HSE predicts that CuMg2InW4O16 (space group P2/c) has a cell volume V of 544.3 Å³ and a number of formula units Z of 2.